MnInCl₃ (R3̄) / r2SCAN+rVV10 / unit cell volume (hexagonal axes, 30 atoms) 825.9 Å³
Ti₃Mo (Cmcm) / PET-OMAD-S (machine-learned potential) / unit cell volume (Z = 4) 254.4 Å³